compound, space group, system, method, remark, result
P-3m1 Li2CeP2(0001) on F-43m BeS(111)B, -, -, r²SCAN+rVV10, -, work of separation 1.03 J/m2; shortest distance across the interface 2.29 Å; dipole-induced potential shift at the interface -3.65 eV
ordered ZnSn0.5Ge0.5As2, "Ama2, #40", -, PET-OMat-S (machine-learned potential), -, E_f -0.14 eV atom⁻¹
Au3 Sc4 Sn1, "R-3m, #166", "Zn_Sn center, substituted fraction x = 1/4", MACE-MPA-0 (machine-learned potential), -, ΔE_sub 0.24 eV
Ca2 Cu3 Ir1 Sn4, "P-4m2, #115", 119Sn Mössbauer spectroscopy, DFT-r2SCAN, -, ⟨δ⟩ relative to CaSnO3 or SnO2 1.82 mm/s
H3 K1 Mg1 N2, "Pnma, #62", -, DFT-r2SCAN, -, "K rms displacement from equilibrium along a, ⟨u_a²⟩^(1/2), at 298 K 0.177 Å; root-mean-square displacement of potassium atoms along b at 298 K 0.145 Å; rms thermal displacement of K atoms parallel to c at 298 K 0.182 Å; Mg rms displacement from equilibrium along a, ⟨u_a²⟩^(1/2), at 298 K 0.123 Å; root-mean-square displacement of magnesium atoms along b at 298 K 0.099 Å; rms thermal displacement of Mg atoms parallel to c at 298 K 0.123 Å"
La2 O7 Sb1 Sc1, "Imma, #74", -, DFT-r2SCAN, -, electron polaron coupling constant α 2.19; electron polaron binding energy Ep 144 meV; electron polaron mass 0.94 m_0; Frohlich coupling strength for holes 3.44; hole polaron stabilization energy 231 meV; effective mass of the hole polaron 3.4 m_0
Al6 B4 Cu2 O17, "Cm, #8", -, DFT-HSE06, -, computed lowest direct bandgap 4.14 eV
Al1 Fe5 Zn2, "I4/mmm, #139", -, DFT-r2SCAN, -, 3d-projected electron count per Fe site in the occupied bands 6.8; band center ε_3d − EF of occupied Fe states -2.69 eV; 3d-projected electron count per Zn site in the occupied bands 9.9; band center ε_3d − EF of occupied Zn states -7.65 eV; 3p-projected electron count per Al site in the occupied bands 2.7; band center ε_3p − EF of occupied Al states -3.89 eV
Ni2 Si2 Yb1, "Fmmm, #69", -, TM, -, density of electronic states g(E) within roughly 0.4 eV on either side of the Fermi level 0.621 states/eV per atom
ordered CdTe0.25Se0.75, "Pmm2, #25", "H_i center, at the defect's most favorable μ limit", r²SCAN+rVV10 with HSE06 band edges, further charges may be stable, E_form at the VBM (q = +1) 0.93 eV; E_form at the VBM (q = -1) 3.27 eV
Bi2 Ca1 Se4, "R-3m, #166", free carriers (electrons), r²SCAN with spin–orbit coupling, "The undoped crystal's own electrons and holes change the coefficient by 10 μV/K or more up to 10¹⁸ per cm³ at 600 K and up to 10¹⁹ at 900 K, and the second set's often at heavier doping and lower temperature too. Those values hang on the gap, and on giving electrons and holes the same relaxation time. r2SCAN usually makes a gap too narrow. HSE06 gives these bands a gap of 0.58 eV", Seebeck coefficient at 600 K and a carrier concentration of 1e+18 cm⁻³ -357 uV/K; Seebeck coefficient at 600 K and a carrier concentration of 1e+19 cm⁻³ -219 uV/K; Seebeck coefficient at 600 K and a carrier concentration of 1e+20 cm⁻³ -86 uV/K
Ho3 Pr1 S6, "P2_1/m, #11", excess electron self-trapped as a small polaron, DFT-r2SCAN, no self-trapped carrier was found, energy gain upon self-trapping 0.00 eV
cubic PbTiO3(100) covered by tetragonal PdS(001), -, -, r²SCAN+rVV10, -, work of separation 0.99 J/m2; shortest distance across the interface 2.08 Å; dipole-induced potential shift at the interface 0.89 eV
Al3 Co1 O6, "R3, #146", -, r²SCAN+U, -, electron band mass 4.90 m_0
Nb1 S4 Sc1, "C2/m, #12", free carriers (electrons), r²SCAN with spin–orbit coupling, "The undoped crystal's own electrons and holes change the coefficient by 10 μV/K or more up to 10¹⁹ per cm³ at 300 K, up to 10²⁰ at 600 K and up to 10²⁰ at 900 K, and the second set's often at heavier doping and lower temperature too. Those values hang on the gap, and on giving electrons and holes the same relaxation time. r2SCAN usually makes a gap too narrow. HSE06 gives these bands a gap of 0.32 eV", Seebeck coefficient at 300 K and a carrier concentration of 1e+18 cm⁻³ -28 uV/K; Seebeck coefficient at 300 K and a carrier concentration of 1e+19 cm⁻³ -61 uV/K; Seebeck coefficient at 300 K and a carrier concentration of 1e+20 cm⁻³ -118 uV/K; Seebeck coefficient at 300 K and a carrier concentration of 1e+21 cm⁻³ -41 uV/K
Rh2 Sc1 Y1, "P4/mmm, #123", -, DFT-r2SCAN, -, electric field gradient Vzz at Y 1.96 ×10²¹ V/m²; (Vxx − Vyy)/Vzz at the Y site 0.00; electric field gradient Vzz at Sc -0.84 ×10²¹ V/m²; (Vxx − Vyy)/Vzz at the Sc site 0.00; unsigned quadrupole coupling constant (QCC) of Sc 4.47 MHz; highest-frequency Sc NQR line 0.957 MHz